First-principles data

| Formula | Space group | Theory | Result |
|---|---|---|---|
| SnSi₄C₃Ge₂ | R3m, rhombohedral | r2SCAN+rVV10 | volume of the conventional unit cell (hexagonal axes) 445.0 Å³; number of formula units Z 3 |
| intermetallic ScZr₂Ag₃Al₃ | Amm2, orthorhombic | DFT-PBEsol | volume of the conventional unit cell (Z = 2) 329.8 Å³ |
| KSH (potassium hydrosulfide) | P2₁/m, monoclinic | DFT-r2SCAN | volume of the conventional unit cell (Z = 2) 138.9 Å³ |
| MnSe (manganese selenide) | Pa3̄, cubic | DFT-r2SCAN | volume of the conventional unit cell 365.4 Å³; number of atoms in the cell 16 |
| La₃Cu₄SbO₄S₂Se₂ | I4mm, tetragonal | DFT-HSE06 | volume of the conventional unit cell 548.0 Å³; number of atoms in the cell 32; volume per atom 17.12 Å³ |
| HfZrCS | R3m | vdW-DF-cx | volume of the conventional unit cell (hexagonal axes) 178.4 Å³; number of formula units Z 3 |
| Cs3TmF6 | P-1 | DFT-r2SCAN | volume of the conventional unit cell (Z = 1) 232.7 Å³ |
| indium aluminum antimonide InAl₃Sb₄ | Pmm2, orthorhombic | PBE+D3(BJ) | volume of the conventional unit cell (8 atoms) 245.5 Å³ |